Calculated properties

With PBE+D3(BJ), we obtain for a two-dimensional crystal of VS2 (vanadium sulfide) (No. 164) (3L) an energy of cleavage of 0.64 J m-2.

Calculations on a two-dimensional crystal of ordered In0.75Ga0.25Se (No. 6) (2L) with PBE+D3(BJ) yield an energy of cleavage of 0.31 J m-2.

With PBE+D3(BJ), we obtain for a two-dimensional crystal of delta-GaSe (3L) an energy of cleavage of 0.30 J m-2.

Calculations on a sheet of W2Se3Te (C2/m) (1 layer) with PBE+D3(BJ) yield an energy of cleavage of 0.59 J m-2.

Calculations on a two-dimensional crystal of tungstenite (S2W) (No. 194) (3L) with r2SCAN+rVV10 yield an energy of cleavage of 0.39 J m-2.

Calculations on a two-dimensional crystal of HfS5SeSn2 (No. 8) (2L) with PET-OMAD-S+D3(BJ) (machine-learned potential) yield an energy of cleavage of 0.55 J m-2.

Calculations on a two-dimensional crystal of BN (No. 187) (2L) with rev-vdW-DF2 yield an energy of cleavage of 0.38 J m-2.

Calculations on a two-dimensional crystal of ordered W0.5Mo0.5Se1.5Te0.5 (No. 12) (1 monolayer) with PBE+D3(BJ) yield an energy of cleavage of 0.58 J m-2.

With PBE+D3(BJ), we obtain for a two-dimensional crystal of SnZnSe2 (tin zinc selenide) (No. 160) (3L) an energy of cleavage of 0.45 J m-2.

Calculations on a two-dimensional crystal of MoSSe (No. 12) (1 monolayer) with LDA yield an energy of cleavage of 0.29 J m-2.

Calculations on a two-dimensional crystal of Cl6GeMn (No. 146) (1 monolayer) with rev-vdW-DF2 yield an energy of cleavage of 0.20 J m-2.

Calculations on a two-dimensional crystal of 3R-MoSe2 (1 monolayer) with optB88-vdW yield an energy of cleavage of 0.42 J m-2.